Calculated properties

orthorhombic CsPtH2 in Cmcm, No. 63 by r2SCAN+D3(BJ) -> unit cell volume (16 atoms) 345.0 Å³
tetragonal Zr4GeTe2 in I4/mcm, No. 140 by DFT-PBE -> unit cell volume 637.6 Å³, number of formula units Z 4
cubic CsK3F4 in Pm-3m, No. 221 by DFT-PBEsol -> unit cell volume 169.7 Å³, number of formula units Z 1
Ta2Zn4N in P3 by DFT-r2SCAN -> unit cell volume 873.2 Å³, number of formula units Z 9
tetragonal Ti2Ni3 in I4/mmm, No. 139 by DFT-HSE06 -> unit cell volume 126.0 Å³, number of formula units Z 2
monoclinic Tl2Sr2USe6 in C2/m, No. 12 by r2SCAN+rVV10 -> unit cell volume (Z = 2) 714.6 Å³, volume per atom 32.48 Å³
Fe4Pt9Au3 in Pm-3m by DFT-r2SCAN -> unit cell volume 482.2 Å³, number of formula units Z 2
trigonal CsAgHfBr6 in P-31c, No. 163 by r2SCAN+rVV10 -> unit cell volume (Z = 2) 692.8 Å³
tetragonal Ni15IrZn4 in P4/mmm, No. 123 by DFT-r2SCAN -> unit cell volume 222.6 Å³, number of atoms in the cell 20
triclinic GdMoO4Br in P-1, No. 2 by DFT-r2SCAN -> unit cell volume 506.5 Å³, number of formula units Z 4
HfGe3 in Cmcm by MACE-MPA-0 (machine-learned potential) -> unit cell volume (Z = 4) 291.6 Å³
AgNCO in P21/m by r2SCAN+D3(BJ) -> unit cell volume (Z = 2) 113.5 Å³
ScInGa2O6 in R3 by PET-OMAD-S (machine-learned potential) -> unit cell volume (hexagonal axes) 324.6 Å³, number of atoms in the cell 30, volume per atom 10.82 Å³
orthorhombic VAl in Cmmm, No. 65 by SCAN+rVV10 -> unit cell volume (4 atoms) 55.71 Å³, volume per atom 13.93 Å³
trigonal Rh3CuAl2 in P3m1, No. 156 by DFT (LDA) -> unit cell volume 78.70 Å³, number of atoms in the cell 6
rhombohedral LaI9 in R-3c, No. 167 by r2SCAN+rVV10 -> unit cell volume (hexagonal axes, Z = 6) 2875 Å³
orthorhombic TaC in Amm2, No. 38 by DFT-PBEsol -> unit cell volume (Z = 2) 45.36 Å³
ScAl3N4 in P-43m by MACE-MPA-0 (machine-learned potential) -> unit cell volume 92.82 Å³, number of atoms in the cell 8
Cu3TaTe2Se2 in Cmm2 by DFT-r2SCAN -> unit cell volume (Z = 2) 394.1 Å³
hexagonal Th8PaNi18Ir27 in P6/mmm, No. 191 by DFT-r2SCAN -> unit cell volume (Z = 1) 870.5 Å³, volume per atom 16.12 Å³
cubic V13O16 in I-43m, No. 217 by DFT-r2SCAN -> unit cell volume 591.0 Å³, number of atoms in the cell 58, volume per atom 10.19 Å³
orthorhombic HfNb2Mo in Immm, No. 71 by MACE-MPA-0 (machine-learned potential) -> unit cell volume (8 atoms) 146.8 Å³
trigonal NiCu7In4 in P-3m1, No. 164 by PET-OMat-S (machine-learned potential) -> unit cell volume (Z = 1) 179.6 Å³
orthorhombic V12RhPt3 in Pmmm, No. 47 by DFT-r2SCAN -> unit cell volume 218.4 Å³, number of atoms in the cell 16
hexagonal Ni3Sb in P63/mmc, No. 194 by DFT-r2SCAN -> unit cell volume (8 atoms) 100.5 Å³
tetragonal BeAu2SiTe4 in I-4, No. 82 by HSE06+D3 -> unit cell volume (Z = 2) 415.4 Å³
trigonal AgAl3 in P-3m1, No. 164 by AM05 -> unit cell volume (Z = 1) 64.13 Å³
tetragonal FeCo2Pt3Ni2 in P4mm, No. 99 by DFT-r2SCAN -> unit cell volume (8 atoms) 102.2 Å³
rhombohedral Ba2SrTeO6 in R-3, No. 148 by PET-OMAD-S (machine-learned potential) -> unit cell volume (hexagonal axes) 482.0 Å³, number of atoms in the cell 30, volume per atom 16.07 Å³
delta-TiH2 in Fm-3m by DFT-HSE06 -> unit cell volume (Z = 4) 84.00 Å³, volume per atom 7.000 Å³
monoclinic K3PmSm2O6 in C2/m, No. 12 by DFT-r2SCAN -> unit cell volume 412.1 Å³, number of atoms in the cell 24
tetragonal RbCuC2 in P42/mmc, No. 131 by DFT-PBEsol -> unit cell volume (Z = 2) 196.4 Å³